| Crystal | Space group | Method | Result |
|---|---|---|---|
| rock-salt ScSe | Fm-3m | r2SCAN | cell volume 163.5 Å³; number of atoms in the cell 8; volume per atom 20.44 Å³ |
| PbSi5C6 | Pmm2 | HSE06 | cell volume (12 atoms) 135.4 Å³ |